DFT results

Calculations on Br5MnRb2 [I4mm, no. 107] with r2SCAN+U+rVV10 yield an electron mass (in the ab plane) of 1.8 m_e and an electron mass (along c) of 30 m_e.